Simulation summary

* tetragonal CaMn2P2 (space group I4/mmm, no. 139): r²SCAN+rVV10 total magnetic moment 0.00 μB per formula unit
* tetragonal FeAu9Zn2 (space group P4/mmm, no. 123): r2SCAN (remark: another spin order may be lower) total spin moment 3.33 μB per formula unit
* cubic SrTh31 (space group Pm-3m, no. 221): r2SCAN total magnetic moment 0.00 μB/formula unit
* orthorhombic CsCaZrF7 (space group Cmcm, no. 63): PBE0 total magnetic moment per formula unit 0.00 μB
* hexagonal Gd2Zn6Ge3 (space group P-62m, no. 189): r2SCAN magnetic moment 0.00 μB/formula unit
* hexagonal Ti2Fe3Al (space group P63/mmc, no. 194): r2SCAN magnetic moment 3.53 μB per formula unit
* trigonal Co3Ir2Zn2Ga4 (space group P-3m1, no. 164): PBEsol magnetic moment per formula unit 0.00 μB
* CrGa2 (space group P6/mmm): OFR2 (remark: other calculations of this phase find no net moment) total spin moment per formula unit 3.06 μB
* cubic HfMo (space group Pm-3m, no. 221): r2SCAN net moment per formula unit 0.00 μB
* tetragonal MgMnTe2 (space group P-4m2, no. 115): HSE06 magnetic moment 0.00 μB per formula unit
* cubic CaCdNi4O8 (space group F-43m, no. 216): LDA (remark: another spin order may be lower) magnetic moment 3.61 μB per formula unit
* LiTiSe2 (space group P-3m1): LDA total magnetic moment 0.00 μB/formula unit
* cubic CaGd2O4 (space group Fd-3m, no. 227): r2SCAN magnetic moment 0.00 μB per formula unit
* B35 FeGe: r²SCAN+rVV10 (remark: other calculations of this phase find no net moment) magnetic moment 2.17 μB per formula unit
* cubic VMnOs2 (space group Fm-3m, no. 225): r2SCAN magnetic moment 3.9 μB per formula unit
* SrNi4O8 (space group R-3m): r²SCAN+U+rVV10 magnetic moment per formula unit 0.00 μB
* tetragonal MoO(OH) (space group I4/m, no. 87): r²SCAN+U magnetic moment per formula unit 0.00 μB
* orthorhombic CaFe2O3 (space group Immm, no. 71): PBEsol+SOC (remark: another spin order may be lower) total spin moment 7.99 μB per formula unit
* hexagonal YTa3N4 (space group P63/mmc, no. 194): r2SCAN total spin moment 0.00 μB/formula unit
* Sr3Ni2O5 (space group Cmmm): BEEF-vdW M_tot per f.u. 0.44 μB
* wurtzite-derived Mg2SbN3 (space group Cmc21): r2SCAN total spin moment 0.00 μB/formula unit
* tetragonal CoFePtNi (space group P4mm, no. 99): LDA (remark: another spin order may be lower) total magnetic moment 5.56 μB/formula unit
* Ba2Hg (space group I4/mmm): r²SCAN+rVV10 total magnetic moment per formula unit 0.00 μB
* rhombohedral Sc2Ge2Te5 (space group R-3m, no. 166): r²SCAN+rVV10 magnetic moment 0.00 μB/formula unit
* tetragonal Fe7TlN2 (space group P4/mmm, no. 123): SCAN (remark: another spin order may be lower) magnetic moment 19.22 μB per formula unit
* cubic Mn4CoPd3 (space group Im-3m, no. 229): r2SCAN total magnetic moment per formula unit 18.55 μB
* VNiRuPt (space group Pmmm): r2SCAN magnetic moment 0.65 μB/formula unit
* cubic Sr2TiMnS6 (space group Fm-3m, no. 225): TPSS (remark: another spin order may be lower) total spin moment per formula unit 3.02 μB
* Y4As3Se (space group Pm-3m): r2SCAN net moment per formula unit 0.00 μB
* tetragonal FePt6Au (space group I4/mmm, no. 139): r2SCAN magnetic moment 0.00 μB per formula unit
* Sr2Mg16In (space group Cm): r2SCAN magnetic moment per formula unit 0.00 μB
* orthorhombic CaPbO3: HSE06 total magnetic moment 0.00 μB per formula unit